Calculated properties

We ran r²SCAN on Ca2Pd4GeSb3 (P-4m2) and found that its shear modulus is 14.0 GPa, its Young's modulus is 39.9 GPa, its Poisson ratio is 0.42, its density is 7.24 g/cm³, its hydrostatic bulk modulus is 85.0 GPa and its universal anisotropy index is 0.26. We ran PBEsol on Mg2Y3In (P-3m1) and found that its resistivity at 300 K is 57 μΩ cm. When substitutional Mg on the Al site (Mg_Al) in wurtzite AlSb is calculated with HSE06, the transition level above valence band (0/-1) is 0.05 eV and the transition level below conduction band (0/-1) is 1.59 eV. When SrPuNbO6 (P-31c) is calculated with r²SCAN, the computed least direct gap is 1.42 eV and the computed band gap with spin-orbit coupling is 1.37 eV. We ran r2SCAN+rVV10 on CrTaSe5 (P21/m) and found that its states at the Fermi level is 0.19 per eV per atom. When ZrSi2 (010) [Cmcm] on PrAlO3 (01-12) [R-3c], lattice match 3 is calculated with r2SCAN+rVV10, the shortest distance across is 1.98 Å. We ran r²SCAN on KNa13LaTcSi4O20 (I-4) and found that its energy above competing phases is 37 meV/atom. When B5P2AsSb2 (Imm2) is calculated with PET-OMAD-S (machine-learned potential), the elastic Debye temperature is 587.0 K.